Computed values

| Crystal | Space group | Functional | Result |
|---|---|---|---|
| CrGeF$_{6}$ | R$\bar{3}$ | MACE-MPA-0 (machine-learned potential) | unit cell volume (hexagonal axes, Z = 3) 359.6 Å³ |
| LaCoPbGeSi | Imm2 | mBEEF | cell volume V (Z = 2) 201.3 Å³ |
| Pb$_{2}$HfTiO$_{6}$ | P4mm | DFT-PBEsol | unit cell volume (10 atoms) 131.8 Å³ |
| HfZr$_{2}$Ru$_{3}$Co$_{3}$Al$_{3}$ | Imm2 | PET-OMat-S (machine-learned potential) | unit-cell volume 352.0 Å³; number of atoms in the cell 24 |
| La$_{2}$Mg$_{17}$ | R$\bar{3}$m | DFT-PBEsol | conventional cell volume (hexagonal axes, Z = 3) 1386 Å³ |
| K6ICl5 | C2/m | r2SCAN+rVV10 | volume of the conventional unit cell (24 atoms) 777.1 Å³ |
| Ba$_{7}$PbCl$_{16}$ | Pm | r2SCAN+rVV10 | unit cell volume 684.7 Å³; number of formula units Z 1 |
| Ba$_{2}$ZrB$_{4}$O$_{10}$ | C2 | DFT (r2SCAN) | volume of the conventional unit cell 361.8 Å³; number of formula units Z 2; volume per atom 10.64 Å³ |
| VNbCN | P3m1 | DFT-PBE | volume of the conventional unit cell (4 atoms) 40.01 Å³ |
| UCuGe | P$\bar{6}$m2 | DFT (r2SCAN) | unit cell volume (Z = 1) 59.27 Å³ |
| Al$_{6}$P$_{2}$NAs$_{3}$ | P31m | rVV10 | unit cell volume 242.2 Å³; number of formula units Z 1 |
| RbCrF4 | P4/mmm | r2SCAN+U | conventional cell volume 94.08 Å³; number of formula units Z 1; volume per atom 15.68 Å³ |
| BaGeAs$_{2}$ | I$\bar{4}$2d | hybrid DFT (HSE06) | conventional cell volume 455.5 Å³; number of formula units Z 4 |
| cubic Cs$_{2}$AgBiCl$_{6}$ | - | DFT (r2SCAN) | cell volume 1266 Å³; number of formula units Z 4 |
| TiNbGaAl | Pmmm | DFT (r2SCAN) | cell volume (Z = 1) 64.03 Å³ |
| Li$_{3}$MnV(PO$_{4}$)$_{2}$F$_{2}$ | P$\bar{1}$ | r2SCAN+U | volume of the unit cell (Z = 1) 180.4 Å³ |
| BaAu2Se2 | I41/amd | DFT-PBE | unit cell volume (Z = 4) 613.8 Å³ |
| WMoS$_{2}$Se$_{2}$ | P3m1 | GFN1-xTB (tight binding) | unit-cell volume 108.7 Å³; number of formula units Z 1 |
| KSrTa$_{2}$O$_{6}$ | P4/mmm | r2SCAN+rVV10 | conventional cell volume 128.1 Å³; number of formula units Z 1 |
| Mg$_{2}$Ru$_{2}$O$_{8}$ClF | Cm | SevenNet-l3i5 (machine-learned potential) | unit cell volume 506.3 Å³; number of atoms in the cell 28 |
| ZnYScAl | F-43m | rSCAN | cell volume V (Z = 4) 335.9 Å³ |
| PbSiC$_{2}$ | P6$_{3}$mc | DFT (LDA) | conventional cell volume 106.6 Å³; number of atoms in the cell 8 |
| La$_{6}$RuPt$_{3}$ | P2$_{1}$/c | DFT (r2SCAN) | unit cell volume (20 atoms) 594.6 Å³ |
| NbO$_{2}$ | P2$_{1}$/c | DFT-PBEsol | cell volume V 138.0 Å³; number of formula units Z 4 |